Calculated properties

CoSF [P3m1, No. 156]
functional: r²SCAN+rVV10
unit-cell volume: 40.53 Å³
number of formula units Z: 1

Sc₃MgNi₂B₄ [Pmmm, No. 47]
functional: DFT (PBE)
conventional cell volume: 121.7 Å³
number of atoms in the cell: 10
volume per atom: 12.17 Å³

Cs₂LiAuF₆ [I4/mmm, No. 139]
functional: DFT (PBEsol)
volume of the conventional unit cell (20 atoms): 347.2 Å³

YNb2B6 [P6/mmm]
functional: DFT (r2SCAN)
conventional cell volume (Z = 1): 90.05 Å³
volume per atom: 10.01 Å³

LiY₂B₆ [P6/mmm, No. 191]
functional: DFT (r2SCAN)
unit cell volume (Z = 1): 101.2 Å³
volume per atom: 11.25 Å³

AlB2-type magnesium diboride [P6/mmm, No. 191]
functional: r²SCAN+rVV10
unit cell volume: 28.55 Å³
number of atoms in the cell: 3
volume per atom: 9.518 Å³

La₂AlGe₂ [Amm2, No. 38]
functional: DFT (r2SCAN)
conventional cell volume (Z = 4): 500.6 Å³

Sc₂AsSb [P4/mmm, No. 123]
functional: PET-OMat-S (machine-learned potential)
volume of the conventional unit cell: 92.88 Å³
number of formula units Z: 1
volume per atom: 23.22 Å³

W2AgPt [Pmm2]
functional: DFT (PBEsol)
cell volume: 61.60 Å³
number of formula units Z: 1

sulphur trioxide [P2₁/c, No. 14]
functional: r²SCAN+rVV10
unit-cell volume (Z = 4): 203.2 Å³

BaMnSn [P4/nmm]
functional: r²SCAN+rVV10
unit cell volume: 183.5 Å³
number of formula units Z: 2
volume per atom: 30.58 Å³

WMoSeTe₃ [P3m1, No. 156]
functional: rev-vdW-DF2
volume of the unit cell: 144.7 Å³
number of formula units Z: 1

Pb2HfZrF12 [C222]
functional: DFT (PBEsol)
conventional cell volume: 445.0 Å³
number of formula units Z: 2

Li3YSb2 [P-3m1]
functional: r²SCAN+rVV10
volume of the conventional unit cell: 126.5 Å³
number of formula units Z: 1

body-centered cubic sodium
functional: DFT (r2SCAN)
cell volume V: 75.34 Å³
number of atoms in the cell: 2

RuIr₃O₈ [R3̄, No. 148]
functional: SevenNet-0 (machine-learned potential)
cell volume (hexagonal axes, 36 atoms): 358.3 Å³
volume per atom: 9.953 Å³

NbAl [I4₁/amd, No. 141]
functional: DFT (r2SCAN)
unit cell volume: 134.4 Å³
number of atoms in the cell: 8

Ag₂CuAsSe₄ [Fmm2, No. 42]
functional: PET-MAD-S 1.6 (machine-learned potential)
cell volume (32 atoms): 781.3 Å³

LiCdCl₃ [R3̄m, No. 166]
functional: HSE06+D3
cell volume V (hexagonal axes, Z = 6): 730.2 Å³

LiScNiGe [F-43m]
functional: DFT (r2SCAN)
unit-cell volume: 217.4 Å³
number of atoms in the cell: 16
volume per atom: 13.59 Å³

Hf2ZrO6 [Immm]
functional: MACE-MPA-0 (machine-learned potential)
conventional cell volume: 199.2 Å³
number of formula units Z: 2

TlHSe [I4mm, No. 107]
functional: vdW-DF2
cell volume V: 177.8 Å³
number of atoms in the cell: 6

NiPt₂AgCu₄ [Pmm2, No. 25]
functional: DFT (PBEsol)
volume of the conventional unit cell (8 atoms): 103.3 Å³
volume per atom: 12.92 Å³

K₂RuSbO₆ [R3̄, No. 148]
functional: DFT (r2SCAN)
volume of the unit cell (hexagonal axes, Z = 6): 898.2 Å³

Cd₂MgS₂Se [Imm2, No. 44]
functional: PET-OMAD-S (machine-learned potential)
cell volume V (Z = 2): 301.1 Å³

Sr₂AuN [Cmcm, No. 63]
functional: DFT (r2SCAN)
conventional cell volume (Z = 4): 375.8 Å³
volume per atom: 23.49 Å³

CdPb₃S₃Se [R3m, No. 160]
functional: SevenNet-l3i5 (machine-learned potential)
unit-cell volume (hexagonal axes): 625.6 Å³
number of formula units Z: 3

SrCr2UO6 [Pmn21]
functional: DFT (r2SCAN)
cell volume: 230.2 Å³
number of formula units Z: 2

Ti₂TaMo [P4/mmm, No. 123]
functional: DFT (PBEsol)
unit cell volume: 64.51 Å³
number of formula units Z: 1

Ti₂IrRhSb₂ [P4̄m2, No. 115]
functional: DFT (PBEsol)
cell volume (6 atoms): 112.8 Å³

Sc₄Ga₂O [I4/mmm, No. 139]
functional: SevenNet-l3i5 (machine-learned potential)
unit cell volume: 263.9 Å³
number of formula units Z: 2

LiTl₂VCl₆ [P3̄m1, No. 164]
functional: r²SCAN+U+rVV10
unit cell volume: 239.7 Å³
number of formula units Z: 1